DFT results

| formula | space group | functional | remark | result |
|---|---|---|---|---|
| intermetallic CoAgAl2 | P-3m1 | r2SCAN-L | another spin order may be lower | total magnetic moment per formula unit 0.89 μB |
| CsPrMgTe3 (cesium praseodymium magnesium telluride) | Cmcm | r2SCAN+rVV10 | 4f moments left out | total spin moment 0.00 μB per formula unit |
| ScZr2TaO8 (scandium zirconium tantalum oxide) | P-1 | DFT-r2SCAN | - | total magnetization 0.00 μB per formula unit |
| Sr2CuO4 (strontium copper oxide) | I4/mmm | r2SCAN+rVV10 | - | magnetic moment 0.00 μB per formula unit |